| Crystal | Space group | Method | Result |
|---|---|---|---|
| VAgAl2 | P4/mmm | DFT (r2SCAN) | V 3d contribution to N(EF) in states per eV per V atom 0.73; Ag 4d contribution to N(EF) in states per eV per Ag atom 0.029; Al 3p contribution to N(EF) in states per eV per Al atom 0.12 |
| cubic Mg₃TiIr₂ | Fd-3m, #227 | DFT (r2SCAN) | Ti 3d contribution to N(EF) in states per eV per Ti atom 1.01; Ir 5d contribution to N(EF) in states per eV per Ir atom 0.25 |
| delafossite TlYbSe₂ | - | r2SCAN+rVV10 | Tl 6s contribution to N(EF) in states per eV per Tl atom 0.11; Tl 6p contribution to N(EF) in states per eV per Tl atom 0.023; Yb 5d contribution to N(EF) in states per eV per Yb atom 0.044; Yb 4f contribution to N(EF) in states per eV per Yb atom 1.83; Se 4p contribution to N(EF) in states per eV per Se atom 0.30 |
| cubic Y₂RuRh | Fm-3m, #225 | DFT (r2SCAN) | Y 4d contribution to N(EF) in states per eV per Y atom 0.32; Ru 4d contribution to N(EF) in states per eV per Ru atom 0.52; Rh 4d contribution to N(EF) in states per eV per Rh atom 0.31 |
| orthorhombic Sc₃Te₄ | Cmmm, #65 | r2SCAN+rVV10 | Sc 3d contribution to N(EF) in states per eV per Sc atom 0.68; Te 5s contribution to N(EF) in states per eV per Te atom 0.002; Te 5p contribution to N(EF) in states per eV per Te atom 0.047 |
| monoclinic La₃Co₄Al₂ | C2/m, #12 | DFT (r2SCAN) | La 5d contribution to N(EF) in states per eV per La atom 0.69; La 4f contribution to N(EF) in states per eV per La atom 0.067; Co 3d contribution to N(EF) in states per eV per Co atom 0.54; Al 3p contribution to N(EF) in states per eV per Al atom 0.35 |
| triclinic Cr₃VTe₈ | P-1, #2 | r2SCAN+rVV10 | Cr 3d contribution to N(EF) in states per eV per Cr atom 0.27; V 3d contribution to N(EF) in states per eV per V atom 0.79; Te 5s contribution to N(EF) in states per eV per Te atom 0.007; Te 5p contribution to N(EF) in states per eV per Te atom 0.38 |
| orthorhombic LaZnIn₂ | Cmcm, #63 | DFT (r2SCAN) | La 5d contribution to N(EF) in states per eV per La atom 0.60; La 4f contribution to N(EF) in states per eV per La atom 0.089; Zn 3d contribution to N(EF) in states per eV per Zn atom 0.008; In 5s contribution to N(EF) in states per eV per In atom 0.054; In 5p contribution to N(EF) in states per eV per In atom 0.19 |
| ScPdAuSn | F-43m | DFT (r2SCAN) | Sc 3d contribution to N(EF) in states per eV per Sc atom 0.66; Pd 4d contribution to N(EF) in states per eV per Pd atom 0.18; Au 5d contribution to N(EF) in states per eV per Au atom 0.088; Sn 5s contribution to N(EF) in states per eV per Sn atom 0.036; Sn 5p contribution to N(EF) in states per eV per Sn atom 0.30 |
| cubic URh₃B | Pm-3m, #221 | DFT (r2SCAN) | U 6d contribution to N(EF) in states per eV per U atom 0.078; U 5f contribution to N(EF) in states per eV per U atom 2.59; Rh 4d contribution to N(EF) in states per eV per Rh atom 0.36; B 2p contribution to N(EF) in states per eV per B atom 0.028 |
| NiPd2Sb2 | Ibam | DFT (r2SCAN) | Ni 3d contribution to N(EF) in states per eV per Ni atom 0.45; Pd 4d contribution to N(EF) in states per eV per Pd atom 0.21; Sb 5s contribution to N(EF) in states per eV per Sb atom 0.049; Sb 5p contribution to N(EF) in states per eV per Sb atom 0.43 |
| cubic Sc₁₂Ni₆Bi | Im-3, #204 | DFT (r2SCAN) | Sc 3d contribution to N(EF) in states per eV per Sc atom 1.15; Ni 3d contribution to N(EF) in states per eV per Ni atom 0.47; Bi 6s contribution to N(EF) in states per eV per Bi atom 0.014; Bi 6p contribution to N(EF) in states per eV per Bi atom 0.19 |
| orthorhombic CaMgNi | Pnma, #62 | DFT (r2SCAN) | Ca 3d contribution to N(EF) in states per eV per Ca atom 0.30; Ni 3d contribution to N(EF) in states per eV per Ni atom 0.35 |
| PdSeS | C2/m | DFT (r2SCAN) | Pd 4d contribution to N(EF) in states per eV per Pd atom 0.017; Se 4p contribution to N(EF) in states per eV per Se atom 0.051; S 3p contribution to N(EF) in states per eV per S atom 0.056 |
| orthorhombic Au₈Zn | Immm, #71 | DFT (r2SCAN) | Au 5d contribution to N(EF) in states per eV per Au atom 0.093; Zn 3d contribution to N(EF) in states per eV per Zn atom 0.004 |
| tetragonal Dy₂Pd₂In | P4/mbm, #127 | DFT (r2SCAN) | Dy 5d contribution to N(EF) in states per eV per Dy atom 0.61; Pd 4d contribution to N(EF) in states per eV per Pd atom 0.12; In 5s contribution to N(EF) in states per eV per In atom 0.036; In 5p contribution to N(EF) in states per eV per In atom 0.59 |
| RhPtZn4Ge2 | P-6m2 | DFT (r2SCAN) | Rh 4d contribution to N(EF) in states per eV per Rh atom 0.27; Pt 5d contribution to N(EF) in states per eV per Pt atom 0.15; Zn 3d contribution to N(EF) in states per eV per Zn atom 0.005; Ge 4s contribution to N(EF) in states per eV per Ge atom 0.084; Ge 4p contribution to N(EF) in states per eV per Ge atom 0.26 |
| Ho2Ni2Pb | Cmmm | DFT (r2SCAN) | Ho 5d contribution to N(EF) in states per eV per Ho atom 0.52; Ni 3d contribution to N(EF) in states per eV per Ni atom 0.46; Pb 6s contribution to N(EF) in states per eV per Pb atom 0.039; Pb 6p contribution to N(EF) in states per eV per Pb atom 0.50 |
| Ca3In2Ga2 | C2/m | DFT (r2SCAN) | Ca 3d contribution to N(EF) in states per eV per Ca atom 0.28; In 5s contribution to N(EF) in states per eV per In atom 0.031; In 5p contribution to N(EF) in states per eV per In atom 0.44; Ga 4s contribution to N(EF) in states per eV per Ga atom 0.010; Ga 4p contribution to N(EF) in states per eV per Ga atom 0.25 |
| orthorhombic Cu₅Zn₇Ga | Imm2, #44 | DFT (r2SCAN) | Cu 3d contribution to N(EF) in states per eV per Cu atom 0.051; Zn 3d contribution to N(EF) in states per eV per Zn atom 0.004; Ga 4s contribution to N(EF) in states per eV per Ga atom 0.039; Ga 4p contribution to N(EF) in states per eV per Ga atom 0.38 |